r2SCAN+rVV10 gives PdNpBr6 (space group C2/m) an energy of formation of -1.13 eV per atom.
HSE06 gives K2Ag2ThS4 (space group C2/m) (+1.6% uniaxial strain along [100], other dimensions held) a lowest optical phonon at the zone centre (negative if imaginary) of 56.21 cm⁻¹.
r2SCAN gives Zr2PdIn (space group P4/mmm) (remark: metallic, and in good metals electrons carry most of the heat) an electronic thermal conductivity by Wiedemann Franz at 300 K of 25 W/(m K), a bulk over shear modulus of 2.68, a longitudinal sound speed of 4.56 km/s, a transverse sound speed of 2.28 km/s, a mean sound speed of 2.55 km/s, a Debye temperature of 280 K and a minimum lattice thermal conductivity of 0.69 W/(m K).
r2SCAN gives EuPd2 (space group Fd-3m) an interband ε2 (3 eV) of 11 and an interband ε2 (5 eV) of 6.5.
r2SCAN gives NiRu4Ir4 (space group I4/mmm) an electrons per atom (filled shells, Ni 3d) of 8.8, a band centre from the Fermi level (filled shells, Ni 3d) of -2.00 eV, an electrons per atom (filled shells, Ru 4d) of 7.2, a band centre from the Fermi level (filled shells, Ru 4d) of -3.41 eV, an electrons per atom (filled shells, Ir 5d) of 7.8 and a band centre from the Fermi level (filled shells, Ir 5d) of -3.88 eV.
r2SCAN predicts that a neutral yttrium vacancy defect (Vac_Y) in YAuBi2 (space group C2/m) (32-atom cell, from the pure elements) has a defect formation energy of 2.58 eV.
r2SCAN+rVV10 predicts that Rb2TlMg2Br7 (space group I4/mmm) has a hole mass (in the ab plane) of 2.9 m_e and a hole mass (along c) of 16 m_e.
r2SCAN predicts that ZrRhIn (space group P-62m) has a volume of 18.8 Å³ per atom.
r2SCAN+U gives Sr2FeTcO6 (space group I4/m) a states at the Fermi level per eV per atom of its element (Sr 4d) of 0.044, a states at the Fermi level per eV per atom of its element (Fe 3d) of 0.068, a states at the Fermi level per eV per atom of its element (Tc 4d) of 1.55 and a states at the Fermi level per eV per atom of its element (O 2p) of 0.21.
r2SCAN predicts that Ba4CaSn3O12 (space group Im-3m) has a field gradient's asymmetry (Sn) of 0.00.
PBEsol gives NaCeP2Se6 (space group P21/c) an energy of formation of -0.72 eV per atom.
r2SCAN gives La2CoGe2 (space group C2/m) a nearest neighbours (Co–Ge) of 2.43 Å and a nearest neighbours (La–Co) of 2.99 Å.
r2SCAN predicts that NaZr2Cl6 (space group P-31m) has a density of 3.112 g/cm³, a mean distance to the nearest neighbour of 2.597 Å, a lattice constant a of 6.119 Å, a lattice constant c of 6.882 Å and a mean distance from the Zr site to its 6 nearest neighbours of 2.576 Å.
HSEsol predicts that CdZn7Se2Te6 (space group Pmm2) has a calculated band gap of 1.77 eV.
HSE06 gives Ba9Ge4O (space group I4/m) a calculated band gap of 0.43 eV.
r2SCAN gives Mg4PdAg5 (space group C2/m) a width of hyperbolic range of 0.00 eV and a mean interband ε2 from 800 to 2500 nm of 19.
r2SCAN gives Sr3Au2Zn9 (space group Immm) a permittivity at 633 nm (ε1) of -11 and a permittivity at 633 nm (ε2) of 15.
r2SCAN predicts that RbCoIrS3 (space group P21/m) has a mean electron mass of 11.00 electron masses.
r2SCANh predicts that ZnSc2O4 (space group C2/m) has a volume of 11.7 Å³ per atom.
HSE06+SOC predicts that electron carriers in Sr2TaN3 (space group Cmc21) has a highest power factor over relaxation time (300 K) of 4.4 ×10¹⁰ W/(m K² s), a highest power factor over relaxation time (600 K) of 13 ×10¹⁰ W/(m K² s) and a highest power factor over relaxation time (900 K) of 25 ×10¹⁰ W/(m K² s).
HSE06 gives the germanium–hydrogen complex (Ge_C–H_i) in cubic diamond (C) (remark: Ge_C–H_i(0) is lower with its parts further apart) a binding energy (positive if they attract) (Ge_C(0) + H_i(0) → Ge_C–H_i(0)) of -0.37 eV.
r2SCAN predicts that NaErS2 (space group R-3m) (at 600 K) has a cubic forces at classical thermal displacements percent of harmonic of 28, a four phonon percent of heat carrying phonons scattering of 16 and a tunnelling percent of conductivity of 6.
WC predicts that SbAlF6 (space group R-3) has a lowest optical phonon at the zone centre (negative if imaginary) of 137.3 cm⁻¹.
r2SCAN gives Sr3Th2UN6 (space group C2/m) a mean Bader basin volume (Sr) of 18.1 Å³, a mean Bader basin volume (Th) of 19.8 Å³, a mean Bader basin volume (U) of 16.9 Å³ and a mean Bader basin volume (N) of 16.5 Å³.